Simulation summary

At the rMS-RPBEl level, TaNbMo2 (space group F-43m) shows a cell volume (16 atoms) of 264.6 Å³ and a volume per atom of 16.54 Å³.